First-principles data

Calculations on orthorhombic lithium tetrafluoroaurate (Cmc2₁, orthorhombic) with r²SCAN+rVV10 yield a volume of the unit cell (Z = 4) of 300.7 Å³.